formula & symmetry & case & method & remark & result \\
\hline
Li3NdSb2 & P-3m1 & electrons & r²SCAN + SOC & The undoped crystal's own electrons and holes change the coefficient by 10 μV/K or more up to 10²⁰ per cm³ at 300 K, up to 10²⁰ at 600 K and up to 10²⁰ at 900 K, and the second set's often at heavier doping and lower temperature too. Those values hang on the overlap, and on giving electrons and holes the same relaxation time. r2SCAN can close a real gap. In the DFT code and without spin-orbit coupling, HSE06 gives these bands a gap of 0.07 eV & maximum S²σ/τ at 300 K 8.6 ×10¹⁰ W/(m K² s); maximum S²σ/τ at 600 K 31 ×10¹⁰ W/(m K² s); maximum S²σ/τ at 900 K 59 ×10¹⁰ W/(m K² s) \\
Ba2 La1 Nb1 O6 & C2/m & electrons & HSE06 + SOC & - & maximum power factor divided by relaxation time at 300 K with a Seebeck coefficient magnitude of at least 100 μV/K 17 ×10¹⁰ W/(m K² s) \\
Ba1 F1 S2 Y1 & P4/mmm & holes & HSE06 + SOC & - & maximum S²σ/τ at 300 K 5.7 ×10¹⁰ W/(m K² s); maximum S²σ/τ at 600 K 23 ×10¹⁰ W/(m K² s); maximum S²σ/τ at 900 K 48 ×10¹⁰ W/(m K² s) \\
Ag1 Sc1 Sr1 Te3 & P2$_{1}$/m & holes & r²SCAN + SOC & The undoped crystal's own electrons and holes change the coefficient by 10 μV/K or more up to 10¹⁸ per cm³ at 600 K and up to 10¹⁹ at 900 K, and the second set's often at heavier doping and lower temperature too. Those values hang on the gap, and on giving electrons and holes the same relaxation time. r2SCAN usually makes a gap too narrow. HSE06 gives these bands a gap of 0.81 eV & maximum S²σ/τ at 300 K 3.4 ×10¹⁰ W/(m K² s); maximum S²σ/τ at 600 K 11 ×10¹⁰ W/(m K² s); maximum S²σ/τ at 900 K 20 ×10¹⁰ W/(m K² s) \\
In1 S3 Si1 & P-31m & holes & r²SCAN + SOC & - & maximum S²σ/τ at 300 K 15 ×10¹⁰ W/(m K² s); maximum S²σ/τ at 600 K 31 ×10¹⁰ W/(m K² s); maximum S²σ/τ at 900 K 42 ×10¹⁰ W/(m K² s) \\
Sr6Cu(CN2)2N3 & P21/c & electrons & HSE06 + SOC & - & maximum S²σ/τ at 300 K 6.5 ×10¹⁰ W/(m K² s); maximum S²σ/τ at 600 K 17 ×10¹⁰ W/(m K² s); maximum S²σ/τ at 900 K 28 ×10¹⁰ W/(m K² s) \\
Sr10(PO4)6S & P-3 & electrons & HSE06 + SOC & - & maximum S²σ/τ at 300 K 3.7 ×10¹⁰ W/(m K² s); maximum S²σ/τ at 600 K 9.5 ×10¹⁰ W/(m K² s); maximum S²σ/τ at 900 K 14 ×10¹⁰ W/(m K² s) \\
La2ZnSnS5 & Cmc21 & electrons & r²SCAN + SOC & The undoped crystal's own electrons and holes change the coefficient by 10 μV/K or more up to 10¹⁹ per cm³ at 900 K, and the second set's often at heavier doping and lower temperature too. Those values hang on the gap, and on giving electrons and holes the same relaxation time. r2SCAN usually makes a gap too narrow. HSE06 gives these bands a gap of 1.09 eV & maximum S²σ/τ at 300 K 5.0 ×10¹⁰ W/(m K² s); maximum S²σ/τ at 600 K 12 ×10¹⁰ W/(m K² s); maximum S²σ/τ at 900 K 17 ×10¹⁰ W/(m K² s) \\
xenotime-type HoAsO$_{4}$ & - & electrons & hybrid DFT (HSE06) & - & maximum S²σ/τ at 300 K 2.7 ×10¹⁰ W/(m K² s); maximum S²σ/τ at 600 K 7.5 ×10¹⁰ W/(m K² s); maximum S²σ/τ at 900 K 13 ×10¹⁰ W/(m K² s) \\
AlZrSbO6 & P42nm & electrons & HSE06 + SOC & - & maximum S²σ/τ at 300 K 4.7 ×10¹⁰ W/(m K² s); maximum S²σ/τ at 600 K 15 ×10¹⁰ W/(m K² s); maximum S²σ/τ at 900 K 29 ×10¹⁰ W/(m K² s) \\
N1 S1 Sn1 & P2$_{1}$/c & electrons & HSE06 + SOC & - & maximum power factor divided by relaxation time at 300 K with a Seebeck coefficient magnitude of at least 100 μV/K 16 ×10¹⁰ W/(m K² s) \\
lautite (CuAsS) & - & holes & r²SCAN + SOC & The undoped crystal's own electrons and holes change the coefficient by 10 μV/K or more up to 10¹⁹ per cm³ at 300 K, up to 10²⁰ at 600 K and up to 10²⁰ at 900 K, and the second set's often at heavier doping and lower temperature too. Those values, of which some even have their sign reversed, hang on the overlap, and on giving electrons and holes the same relaxation time. r2SCAN can close a real gap. HSE06 gives these bands a gap of 0.57 eV & maximum power factor divided by relaxation time at 600 K with a Seebeck coefficient magnitude of at least 100 μV/K 18 ×10¹⁰ W/(m K² s) \\
Ga1 In1 S3 & Cmc2$_{1}$ & electrons & HSE06 + SOC & - & maximum S²σ/τ at 300 K 5.7 ×10¹⁰ W/(m K² s); maximum S²σ/τ at 600 K 18 ×10¹⁰ W/(m K² s); maximum S²σ/τ at 900 K 30 ×10¹⁰ W/(m K² s) \\
Ba1 S2 & C2/c & electrons & HSE06 + SOC & - & maximum S²σ/τ at 300 K 71 ×10¹⁰ W/(m K² s); maximum S²σ/τ at 600 K 120 ×10¹⁰ W/(m K² s); maximum S²σ/τ at 900 K 150 ×10¹⁰ W/(m K² s) \\
HgGaSbTe & R3m & electrons & HSE06 + SOC & - & maximum power factor divided by relaxation time at 300 K with a Seebeck coefficient magnitude of at least 100 μV/K 0.57 ×10¹⁰ W/(m K² s) \\
SrCaZnN2 & I4mm & holes & r²SCAN + SOC & The undoped crystal's own electrons and holes change the coefficient by 10 μV/K or more up to 10¹⁸ per cm³ at 900 K, and the second set's often at heavier doping and lower temperature too. Those values hang on the gap, and on giving electrons and holes the same relaxation time. r2SCAN usually makes a gap too narrow. HSE06 gives these bands a gap of 1.68 eV & maximum S²σ/τ at 300 K 15 ×10¹⁰ W/(m K² s); maximum S²σ/τ at 600 K 34 ×10¹⁰ W/(m K² s); maximum S²σ/τ at 900 K 49 ×10¹⁰ W/(m K² s) \\
P3 Sr1 & C2/m & electrons & r²SCAN + SOC & The undoped crystal's own electrons and holes change the coefficient by 10 μV/K or more up to 10¹⁹ per cm³ at 300 K, up to 10¹⁹ at 600 K and up to 10²⁰ at 900 K, and the second set's often at heavier doping and lower temperature too. Those values, of which some even have their sign reversed, hang on the gap, and on giving electrons and holes the same relaxation time. r2SCAN can close a real gap. HSE06 gives these bands a gap of 0.31 eV & maximum power factor divided by relaxation time at 600 K with a Seebeck coefficient magnitude of at least 100 μV/K 17 ×10¹⁰ W/(m K² s) \\
Er2O2Se & P-3m1 & holes & hybrid DFT (HSE06) & - & maximum S²σ/τ at 300 K 15 ×10¹⁰ W/(m K² s); maximum S²σ/τ at 600 K 32 ×10¹⁰ W/(m K² s); maximum S²σ/τ at 900 K 47 ×10¹⁰ W/(m K² s) \\
Br1 H3 Li4 O3 & P2$_{1}$/m & electrons & r²SCAN + SOC & - & maximum S²σ/τ at 300 K 3.1 ×10¹⁰ W/(m K² s); maximum S²σ/τ at 600 K 8.5 ×10¹⁰ W/(m K² s); maximum S²σ/τ at 900 K 15 ×10¹⁰ W/(m K² s) \\
N6 Zn1 & P2$_{1}$/c & holes & r²SCAN + SOC & - & maximum S²σ/τ at 300 K 8.0 ×10¹⁰ W/(m K² s); maximum S²σ/τ at 600 K 12 ×10¹⁰ W/(m K² s); maximum S²σ/τ at 900 K 14 ×10¹⁰ W/(m K² s) \\
As1 K1 Sn1 & P6$_{3}$mc & holes & r²SCAN + SOC & The undoped crystal's own electrons and holes change the coefficient by 10 μV/K or more up to 10¹⁸ per cm³ at 900 K, and the second set's often at heavier doping and lower temperature too. Those values hang on the gap, and on giving electrons and holes the same relaxation time. r2SCAN usually makes a gap too narrow. HSE06 gives these bands a gap of 0.87 eV & maximum S²σ/τ at 300 K 5.9 ×10¹⁰ W/(m K² s); maximum S²σ/τ at 600 K 14 ×10¹⁰ W/(m K² s); maximum S²σ/τ at 900 K 22 ×10¹⁰ W/(m K² s) \\
Ag2 Ge1 S3 & Imm2 & electrons & HSE06 + SOC & - & maximum S²σ/τ at 300 K 9.4 ×10¹⁰ W/(m K² s); maximum S²σ/τ at 600 K 24 ×10¹⁰ W/(m K² s); maximum S²σ/τ at 900 K 39 ×10¹⁰ W/(m K² s) \\
Cr2 O8 Pb1 Rb2 & R-3m & holes & r²SCAN + SOC & The holes are so heavy that they may hop rather than move in bands, which the calculation assumes & maximum S²σ/τ at 300 K 13 ×10¹⁰ W/(m K² s); maximum S²σ/τ at 600 K 15 ×10¹⁰ W/(m K² s); maximum S²σ/τ at 900 K 15 ×10¹⁰ W/(m K² s) \\
ordered Hg$_{0.25}$Zn$_{0.75}$O & Pmn2$_{1}$ & electrons & r²SCAN + SOC & The undoped crystal's own electrons and holes change the coefficient by 10 μV/K or more up to 10¹⁸ per cm³ at 300 K, up to 10¹⁹ at 600 K and up to 10¹⁹ at 900 K, and the second set's often at heavier doping and lower temperature too. Those values hang on the gap, and on giving electrons and holes the same relaxation time. r2SCAN usually makes a gap too narrow. HSE06 gives these bands a gap of 1.22 eV & maximum power factor divided by relaxation time at 300 K with a Seebeck coefficient magnitude of at least 100 μV/K 0.82 ×10¹⁰ W/(m K² s); maximum power factor divided by relaxation time at 600 K with a Seebeck coefficient magnitude of at least 100 μV/K 2.6 ×10¹⁰ W/(m K² s); maximum power factor divided by relaxation time at 900 K with a Seebeck coefficient magnitude of at least 100 μV/K 5.2 ×10¹⁰ W/(m K² s) \\